First-principles data

hexagonal Fe2(SeO3)3 in #176, absolute temperature 600 K by r²SCAN+U => median free path (heat carriers) 12 nm, median speed (heat carriers) 2.3 km/s, median lifetime (heat carriers) 5.6 ps